DFT results

Calculations on InSnCrH6 [No. 187] with rVV10 yield a unit-cell volume (9 atoms) of 110.4 Å³.

With HISS, we obtain for PtB [No. 12] a unit-cell volume (8 atoms) of 90.77 Å³.